Computed values

- MgCdPbHgSe₄ (I-4, tetragonal), under 4.5 GPa: DFT-LDA calculated E_gap 0.95 eV
- In2Te3 (Imm2): HSE06 hybrid DFT calculated E_gap 0.93 eV [experimental value: In2Te3 (α, F-43m): band gap = 1.1 eV (298 K)]
- TiSn2S6 (P-31m): HSE06 hybrid DFT calculated E_gap 0.99 eV
- PmGdV₂O₈ (I-4m2, tetragonal): HSE06 hybrid DFT (remark: 4f levels left out) calculated E_gap 4.49 eV